First-principles data

r2SCAN+rVV10 run on Tl4Y3PuTe8 in R-3m, #166 finished: formation energy relative to the convex hull = 0.0 meV/atom, cohesive energy per atom = 4.08 eV/atom, theoretical density = 7.08 g/cm^3, energy of formation including the spin-orbit interaction = -1.150 eV/atom
DFT-HSE06 run on SrCuO6I in P312, #149, neutral interstitial I, 27-atom host supercell finished: max. displacement of host atoms = 0.799 Å
PET-MAD-S 1.6 (machine-learned potential) run on Sn7Ge5C2 in Cm, #8 (remark: without LO-TO splitting) finished: maximum zone-center phonon frequency (no LO-TO splitting) = 607 cm^-1
r2SCAN+rVV10 run on LaBi2Cu2O4Se2 in I4/mmm finished: compression modulus = 72 GPa